r2SCAN meta-GGA gives TaSn2 (Fddd) a C44 of 34.8 GPa, a C55 of 59.2 GPa and a C66 of 62.8 GPa.